Calculated properties

According to EV93, BaCdTiSe4 in P21/m has a hole mass (harmonic mean over directions) of 1.231 m_e.
At the DFT-PBEsol level, LiYAuAl in No. 216 shows a hole mass (harmonic mean over directions) of 0.343 m_e, a shear modulus (Hill average) of 45.50 GPa, a Young's modulus (Hill average) of 116.5 GPa, an elastic constant C11 of 133.0 GPa and an elastic constant C12 of 66.32 GPa.
At the hybrid DFT (HSE06) level, KNa₂Au₃AsP in No. 160 shows a hole mass (harmonic mean over directions) of 0.264 m_e and an energy of mixing from KNa2Au3As2 and KNa2Au3P2 in the R-3m structure of 0.538 meV/atom.
According to PBEsol+D3(BJ), InGa₂AlO₆ in No. 148 has a hole mass (harmonic mean over directions) of 1.929 m_e.
At the DFT (LDA) level, RbICl2 in R-3m shows a hole mass (harmonic mean over directions) of 1.041 m_e, a shear modulus (Hill average) of 7.99 GPa, a Young's modulus (Hill average) of 21.03 GPa, an elastic constant C11 of 31.50 GPa and an elastic constant C12 of 15.48 GPa.
At the DFT (r2SCAN) level, HfWO₅ in No. 12 ([001] axis strained uniaxially by -0.5%) (remark: doubtful) shows a hole mass (harmonic mean over directions) of 2.228 m_e.
According to SOGGA11, Mg₂ZnV₂O₈ in No. 12 has a hole mass (harmonic mean over directions) of 1.821 m_e and an energy of mixing from Mg3V2O8 and Zn3V2O8 in the R-3m structure of -3.595 meV/atom.
At the rVV10 level, Bi₃AsS₆ in No. 160 shows a hole mass (harmonic mean over directions) of 0.609 m_e.